Simulation summary

Cu3TaSe3S (#160); r2SCAN meta-GGA; net magnetic moment per formula unit: 0.00 μB
copper iron selenide Cu2FeSe3 (#187); r2SCAN meta-GGA (remark: not the ground state); net magnetic moment per formula unit: 3.38 μB
Cs2SO4 (cesium sulfate) (#70); r2SCAN meta-GGA; net magnetic moment per formula unit: 0.00 μB
Rh-Co compound RhCo2 (#164); WC; net magnetic moment per formula unit: 3.41 μB
CuZrSbO5 (#9); r2SCAN+rVV10; net magnetic moment per formula unit: 0.00 μB
barium vanadium fluoride BaVF6 (#166); r2SCAN meta-GGA (remark: another spin order may be lower); net magnetic moment per formula unit: 1.00 μB
Ca-Pd-Cu compound Ca4Pd3Cu (#25); revTPSS; net magnetic moment per formula unit: 0.00 μB
scandium germanide Sc5Ge2 (#15); r2SCAN+rVV10 (remark: the magnetic order is undecided); net magnetic moment per formula unit: 0.00 μB
copper zirconium telluride Cu4ZrTe4 (#215); r2SCAN meta-GGA; net magnetic moment per formula unit: 0.00 μB
Zn7In16VO32 (P-43m); r2SCANh (remark: the magnetic order is undecided); net magnetic moment per formula unit: 2.00 μB
La3GdO6 (P-3m1); r2SCAN meta-GGA; net magnetic moment per formula unit: 0.00 μB
cadmium zinc sulfide CdZn3S4 (#215); r2SCAN+rVV10; net magnetic moment per formula unit: 0.00 μB
hafnium titanium vanadium oxide HfTi2VO8 (#21); DFT-LDA (remark: another spin order may be lower); net magnetic moment per formula unit: 0.99 μB
cesium manganese vanadium iodide Cs2MnVI6 (#225); r2SCAN+U; net magnetic moment per formula unit: 8.0 μB
C10H8Br2Cl2CuN2 (P21/c); r2SCAN+rVV10; net magnetic moment per formula unit: 0.00 μB
Sn2OF2 (P21/m); r2SCAN+rVV10; net magnetic moment per formula unit: 0.00 μB
L10 iron platinum; revTPSS; net magnetic moment per formula unit: 3.3 μB
B2 TiNi (Pm-3m); vdW-DF2; net magnetic moment per formula unit: 0.00 μB
LiMnO2 (lithium manganese(III) oxide) (#59); HSE06 hybrid DFT; net magnetic moment per formula unit: 0.00 μB
barium rhodium antimonide Ba5RhSb2 (#55); r2SCAN+rVV10; net magnetic moment per formula unit: 0.00 μB
Co3O5Cl (#157); r2SCAN+rVV10; net magnetic moment per formula unit: 0.00 μB
LiBe2(BO3)F2 (#155); r2SCAN meta-GGA; net magnetic moment per formula unit: 0.00 μB
Ra2YV3O8 (Cmmm); r2SCAN+U; net magnetic moment per formula unit: 0.00 μB
CoO(OH) (R3m); r2SCAN meta-GGA; net magnetic moment per formula unit: 0.00 μB